crystal  space group  case  theory  remark  result
Ca3Cu2Zn2P4  P-3m1  electron carriers  HSE06+SOC  -  Seebeck coefficient at 300 K and a carrier concentration of 1e+18 cm⁻³ -550 uV/K; Seebeck coefficient at 300 K and a carrier concentration of 1e+19 cm⁻³ -353 uV/K; Seebeck coefficient at 300 K and a carrier concentration of 1e+20 cm⁻³ -171 uV/K; Seebeck coefficient at 300 K and a carrier concentration of 1e+21 cm⁻³ -64 uV/K
2H delafossite AgAlO2  -  hole carriers  HSE06+SOC  -  Seebeck coefficient at 300 K and a carrier concentration of 1e+18 cm⁻³ 817 uV/K; Seebeck coefficient at 300 K and a carrier concentration of 1e+19 cm⁻³ 619 uV/K; Seebeck coefficient at 300 K and a carrier concentration of 1e+20 cm⁻³ 420 uV/K; Seebeck coefficient at 300 K and a carrier concentration of 1e+21 cm⁻³ 220 uV/K
SrCaZnSbP  Cmc21  electron carriers  r²SCAN+SOC  The undoped crystal's own electrons and holes change the coefficient by 10 μV/K or more up to 10¹⁹ per cm³ at 600 K and up to 10¹⁹ at 900 K, and the second set's often at heavier doping and lower temperature too. Those values, of which some even have their sign reversed, hang on the gap, and on giving electrons and holes the same relaxation time. r2SCAN usually makes a gap too narrow. HSE06 gives these bands a gap of 0.61 eV  Seebeck coefficient at 300 K and a carrier concentration of 1e+18 cm⁻³ -493 uV/K; Seebeck coefficient at 300 K and a carrier concentration of 1e+19 cm⁻³ -299 uV/K; Seebeck coefficient at 300 K and a carrier concentration of 1e+20 cm⁻³ -120 uV/K; Seebeck coefficient at 300 K and a carrier concentration of 1e+21 cm⁻³ -17 uV/K
SrBiBS4  C2/m  hole carriers  r²SCAN+SOC  -  Seebeck coefficient at 300 K and a carrier concentration of 1e+18 cm⁻³ 496 uV/K; Seebeck coefficient at 300 K and a carrier concentration of 1e+19 cm⁻³ 300 uV/K; Seebeck coefficient at 300 K and a carrier concentration of 1e+20 cm⁻³ 129 uV/K; Seebeck coefficient at 300 K and a carrier concentration of 1e+21 cm⁻³ 35 uV/K
WO3  P-421m  hole carriers  HSE06+SOC  -  Seebeck coefficient at 300 K and a carrier concentration of 1e+18 cm⁻³ 662 uV/K; Seebeck coefficient at 300 K and a carrier concentration of 1e+19 cm⁻³ 463 uV/K; Seebeck coefficient at 300 K and a carrier concentration of 1e+20 cm⁻³ 265 uV/K; Seebeck coefficient at 300 K and a carrier concentration of 1e+21 cm⁻³ 79 uV/K
Mg3CdO4  Pmn21  hole carriers  r²SCAN+SOC  -  Seebeck coefficient at 300 K and a carrier concentration of 1e+18 cm⁻³ 737 uV/K; Seebeck coefficient at 300 K and a carrier concentration of 1e+19 cm⁻³ 539 uV/K; Seebeck coefficient at 300 K and a carrier concentration of 1e+20 cm⁻³ 342 uV/K; Seebeck coefficient at 300 K and a carrier concentration of 1e+21 cm⁻³ 157 uV/K
Rb4CaBr6  R-3c  hole carriers  r²SCAN+SOC  The holes are so heavy that they may hop rather than move in bands, which the calculation assumes  Seebeck coefficient at 300 K and a carrier concentration of 1e+18 cm⁻³ 624 uV/K; Seebeck coefficient at 300 K and a carrier concentration of 1e+19 cm⁻³ 426 uV/K; Seebeck coefficient at 300 K and a carrier concentration of 1e+20 cm⁻³ 236 uV/K; Seebeck coefficient at 300 K and a carrier concentration of 1e+21 cm⁻³ 84 uV/K
SnP2S6  R3  electron carriers  r²SCAN+SOC  -  Seebeck coefficient at 300 K and a carrier concentration of 1e+18 cm⁻³ -423 uV/K; Seebeck coefficient at 300 K and a carrier concentration of 1e+19 cm⁻³ -238 uV/K; Seebeck coefficient at 300 K and a carrier concentration of 1e+20 cm⁻³ -136 uV/K; Seebeck coefficient at 300 K and a carrier concentration of 1e+21 cm⁻³ -76 uV/K
Bi2SeS2  Immm  electron carriers  r²SCAN+SOC  The undoped crystal's own electrons and holes change the coefficient by 10 μV/K or more up to 10¹⁹ per cm³ at 600 K and up to 10¹⁹ at 900 K, and the second set's often at heavier doping and lower temperature too. Those values hang on the gap, and on giving electrons and holes the same relaxation time. r2SCAN usually makes a gap too narrow. HSE06 gives these bands a gap of 0.41 eV  Seebeck coefficient at 300 K and a carrier concentration of 1e+18 cm⁻³ -400 uV/K; Seebeck coefficient at 300 K and a carrier concentration of 1e+19 cm⁻³ -219 uV/K; Seebeck coefficient at 300 K and a carrier concentration of 1e+20 cm⁻³ -93 uV/K; Seebeck coefficient at 300 K and a carrier concentration of 1e+21 cm⁻³ -29 uV/K
HfSnO3  R-3  hole carriers  r²SCAN+SOC  -  Seebeck coefficient at 300 K and a carrier concentration of 1e+18 cm⁻³ 420 uV/K; Seebeck coefficient at 300 K and a carrier concentration of 1e+19 cm⁻³ 228 uV/K; Seebeck coefficient at 300 K and a carrier concentration of 1e+20 cm⁻³ 78 uV/K
C2H5KN3O3PS2  P-1  electron carriers  HSE06+SOC  The electrons are so heavy that they may hop rather than move in bands, which the calculation assumes  Seebeck coefficient at 300 K and a carrier concentration of 1e+18 cm⁻³ -673 uV/K; Seebeck coefficient at 300 K and a carrier concentration of 1e+19 cm⁻³ -474 uV/K; Seebeck coefficient at 300 K and a carrier concentration of 1e+20 cm⁻³ -277 uV/K; Seebeck coefficient at 300 K and a carrier concentration of 1e+21 cm⁻³ -86 uV/K
Li2NbO3  C2/m  electrons  r²SCAN+SOC  The undoped crystal's own electrons and holes change the coefficient by 10 μV/K or more up to 10¹⁸ per cm³ at 600 K and up to 10¹⁹ at 900 K, and the second set's often at heavier doping and lower temperature too. Those values hang on the gap, and on giving electrons and holes the same relaxation time. r2SCAN usually makes a gap too narrow. HSE06 gives these bands a gap of 1.64 eV  Seebeck coefficient at 300 K and a carrier concentration of 1e+18 cm⁻³ -648 uV/K; Seebeck coefficient at 300 K and a carrier concentration of 1e+19 cm⁻³ -450 uV/K; Seebeck coefficient at 300 K and a carrier concentration of 1e+20 cm⁻³ -257 uV/K; Seebeck coefficient at 300 K and a carrier concentration of 1e+21 cm⁻³ -93 uV/K
Ba2SrB2S6  C2/m  electron carriers  HSE06+SOC  -  Seebeck coefficient at 300 K and a carrier concentration of 1e+18 cm⁻³ -470 uV/K; Seebeck coefficient at 300 K and a carrier concentration of 1e+19 cm⁻³ -277 uV/K; Seebeck coefficient at 300 K and a carrier concentration of 1e+20 cm⁻³ -118 uV/K; Seebeck coefficient at 300 K and a carrier concentration of 1e+21 cm⁻³ -58 uV/K
SrPt4P6  C2/c  holes  r²SCAN+SOC  The undoped crystal's own electrons and holes change the coefficient by 10 μV/K or more up to 10¹⁸ per cm³ at 600 K and up to 10¹⁹ at 900 K, and the second set's often at heavier doping and lower temperature too. Those values, of which some even have their sign reversed, hang on the gap, and on giving electrons and holes the same relaxation time. r2SCAN usually makes a gap too narrow. HSE06 gives these bands a gap of 0.84 eV  Seebeck coefficient at 300 K and a carrier concentration of 1e+18 cm⁻³ 568 uV/K; Seebeck coefficient at 300 K and a carrier concentration of 1e+19 cm⁻³ 371 uV/K; Seebeck coefficient at 300 K and a carrier concentration of 1e+20 cm⁻³ 184 uV/K; Seebeck coefficient at 300 K and a carrier concentration of 1e+21 cm⁻³ 47 uV/K
ZnS2  Pa-3  holes  r²SCAN+SOC  -  Seebeck coefficient at 300 K and a carrier concentration of 1e+18 cm⁻³ 549 uV/K; Seebeck coefficient at 300 K and a carrier concentration of 1e+19 cm⁻³ 352 uV/K; Seebeck coefficient at 300 K and a carrier concentration of 1e+20 cm⁻³ 166 uV/K; Seebeck coefficient at 300 K and a carrier concentration of 1e+21 cm⁻³ 46 uV/K
MgCd3Se4  P-43m  electron carriers  r²SCAN+SOC  -  Seebeck coefficient at 300 K and a carrier concentration of 1e+18 cm⁻³ -245 uV/K; Seebeck coefficient at 300 K and a carrier concentration of 1e+19 cm⁻³ -89 uV/K; Seebeck coefficient at 300 K and a carrier concentration of 1e+20 cm⁻³ -24 uV/K
Na5Hf2F13  C2/m  hole carriers  r²SCAN+SOC  The holes are so heavy that they may hop rather than move in bands, which the calculation assumes  Seebeck coefficient at 300 K and a carrier concentration of 1e+18 cm⁻³ 790 uV/K; Seebeck coefficient at 300 K and a carrier concentration of 1e+19 cm⁻³ 592 uV/K; Seebeck coefficient at 300 K and a carrier concentration of 1e+20 cm⁻³ 393 uV/K; Seebeck coefficient at 300 K and a carrier concentration of 1e+21 cm⁻³ 192 uV/K
BiGa3(BO3)4  R32  electron carriers  HSE06+SOC  -  Seebeck coefficient at 300 K and a carrier concentration of 1e+18 cm⁻³ -716 uV/K; Seebeck coefficient at 300 K and a carrier concentration of 1e+19 cm⁻³ -518 uV/K; Seebeck coefficient at 300 K and a carrier concentration of 1e+20 cm⁻³ -320 uV/K; Seebeck coefficient at 300 K and a carrier concentration of 1e+21 cm⁻³ -126 uV/K
In2GeS  I-42d  holes  HSE06+SOC  -  Seebeck coefficient at 300 K and a carrier concentration of 1e+18 cm⁻³ 615 uV/K; Seebeck coefficient at 300 K and a carrier concentration of 1e+19 cm⁻³ 419 uV/K; Seebeck coefficient at 300 K and a carrier concentration of 1e+20 cm⁻³ 241 uV/K; Seebeck coefficient at 300 K and a carrier concentration of 1e+21 cm⁻³ 99 uV/K
PbS2  Pa-3  electron carriers  r²SCAN+SOC  The undoped crystal's own electrons and holes change the coefficient by 10 μV/K or more up to 10¹⁸ per cm³ at 600 K and up to 10¹⁹ at 900 K, and the second set's often at heavier doping and lower temperature too. Those values, of which some even have their sign reversed, hang on the gap, and on giving electrons and holes the same relaxation time. r2SCAN usually makes a gap too narrow. HSE06 gives these bands a gap of 1.00 eV  Seebeck coefficient at 300 K and a carrier concentration of 1e+18 cm⁻³ -649 uV/K; Seebeck coefficient at 300 K and a carrier concentration of 1e+19 cm⁻³ -454 uV/K; Seebeck coefficient at 300 K and a carrier concentration of 1e+20 cm⁻³ -271 uV/K; Seebeck coefficient at 300 K and a carrier concentration of 1e+21 cm⁻³ -111 uV/K
Sr5Te4S  I4/mmm  hole carriers  HSE06+SOC  -  Seebeck coefficient at 300 K and a carrier concentration of 1e+18 cm⁻³ 408 uV/K; Seebeck coefficient at 300 K and a carrier concentration of 1e+19 cm⁻³ 217 uV/K; Seebeck coefficient at 300 K and a carrier concentration of 1e+20 cm⁻³ 76 uV/K; Seebeck coefficient at 300 K and a carrier concentration of 1e+21 cm⁻³ 27 uV/K
Sc2Rh5SiB2  P4/mbm  electron carriers  HSE06+SOC  -  Seebeck coefficient at 300 K and a carrier concentration of 1e+18 cm⁻³ -9 uV/K; Seebeck coefficient at 300 K and a carrier concentration of 1e+19 cm⁻³ -9 uV/K; Seebeck coefficient at 300 K and a carrier concentration of 1e+20 cm⁻³ -9 uV/K; Seebeck coefficient at 300 K and a carrier concentration of 1e+21 cm⁻³ -5 uV/K
Au3SnP7  P21/m  electrons  HSE06+SOC  -  Seebeck coefficient at 300 K and a carrier concentration of 1e+18 cm⁻³ -419 uV/K; Seebeck coefficient at 300 K and a carrier concentration of 1e+19 cm⁻³ -224 uV/K; Seebeck coefficient at 300 K and a carrier concentration of 1e+20 cm⁻³ -65 uV/K; Seebeck coefficient at 300 K and a carrier concentration of 1e+21 cm⁻³ -34 uV/K
BaSr2Si3O9  P-1  hole carriers  r²SCAN+SOC  -  Seebeck coefficient at 300 K and a carrier concentration of 1e+18 cm⁻³ 698 uV/K; Seebeck coefficient at 300 K and a carrier concentration of 1e+19 cm⁻³ 500 uV/K; Seebeck coefficient at 300 K and a carrier concentration of 1e+20 cm⁻³ 301 uV/K; Seebeck coefficient at 300 K and a carrier concentration of 1e+21 cm⁻³ 98 uV/K